| Compound | Symmetry | Functional | Cell volume V [Å³] | Number of formula units Z |
|---|---|---|---|---|
| hafnium zirconium nitride HfZr₂N₃ | P2₁/m | MACE-MPA-0 (machine-learned potential) | 144.6 | 2 |